Computed values

Calculations on Cr₂Al₃ in P4₁32 with DFT-r2SCAN yield a unit-cell volume (20 atoms) of 270.1 Å³. Calculations on K₂PbIF₆ in Fm3̄m with DFT (LDA) yield a unit-cell volume of 854.6 Å³ and a number of atoms in the cell of 40. Calculations on WAgGa in P4/nmm with DFT-HSE06 yield a unit-cell volume of 97.63 Å³ and a number of formula units Z of 2. Calculations on face-centered cubic silver with PBE+D2 yield a unit-cell volume (4 atoms) of 70.20 Å³. With DFT-PBEsol, we obtain for Na₃LiB₄O₈ in P1 a unit-cell volume of 195.8 Å³, a number of formula units Z of 1 and a volume per atom of 12.24 Å³. With DFT-r2SCAN, we obtain for Cu₄CdFeIn₂Te₈ in P4̄ a unit-cell volume (Z = 1) of 466.1 Å³. With MACE-MPA-0 (machine-learned potential), we obtain for CoAlGe in Imma a unit-cell volume of 356.4 Å³, a number of atoms in the cell of 24 and a volume per atom of 14.85 Å³. Calculations on GeSi₃ in R3m with DFT-PBEsol yield a unit-cell volume (hexagonal axes, 12 atoms) of 249.2 Å³. With DFT-PBEsol, we obtain for Ni₃O₈ in R3̄ (remark: not the ground state) a unit-cell volume (hexagonal axes, Z = 3) of 295.3 Å³. Calculations on potassium trimolybdate in C2/c with r2SCAN0 yield a unit-cell volume of 967.2 Å³, a number of formula units Z of 4 and a volume per atom of 16.12 Å³. Calculations on AuZnAs in F-43m with MACE-MPA-0 (machine-learned potential) yield a unit-cell volume of 238.9 Å³, a number of formula units Z of 4 and a volume per atom of 19.91 Å³. Calculations on CaNi₂Al₃ in P6/mmm with DFT-r2SCAN yield a unit-cell volume of 96.72 Å³ and a number of atoms in the cell of 6. Calculations on Sc₂InYN₄ in P4/mmm with SevenNet-0 (machine-learned potential) yield a unit-cell volume (8 atoms) of 102.4 Å³. With DFT-r2SCAN, we obtain for CaC2-type lutetium dicarbide a unit-cell volume (6 atoms) of 76.20 Å³ and a volume per atom of 12.70 Å³. Calculations on HPbOI in C2/m with r2SCAN+rVV10 yield a unit-cell volume (16 atoms) of 343.1 Å³. Calculations on U₂RhSi₃ in P6/mmm with DFT-r2SCAN yield a unit-cell volume (12 atoms) of 229.6 Å³. Calculations on fluorite calcium fluoride with PET-MAD-S 1.6 (machine-learned potential) yield a unit-cell volume of 162.0 Å³, a number of atoms in the cell of 12 and a volume per atom of 13.50 Å³. Calculations on BaBiN₃ in Pm3̄m with r2SCAN+SOC yield a unit-cell volume (5 atoms) of 83.86 Å³ and a volume per atom of 16.77 Å³. Calculations on calcium arsenide in P3̄m1 with r2SCAN+rVV10 yield a unit-cell volume (5 atoms) of 139.8 Å³. Calculations on HfZrSn₂Si₄O₁₆ in P4̄m2 with DFT-PBE yield a unit-cell volume of 265.9 Å³, a number of formula units Z of 1 and a volume per atom of 11.08 Å³. With DFT-PBEsol, we obtain for FeNiF₆ in R3̄ a unit-cell volume (hexagonal axes, Z = 3) of 286.1 Å³. Calculations on Tl3F2Br in P-6m2 with DFT-PBE yield a unit-cell volume (Z = 1) of 162.6 Å³. With DFT-PBEsol, we obtain for Ag7Al in P-1 a unit-cell volume of 131.6 Å³ and a number of atoms in the cell of 8. With r2SCAN+rVV10, we obtain for SnGeBi₂S₅ in R3m a unit-cell volume (hexagonal axes, 27 atoms) of 675.0 Å³.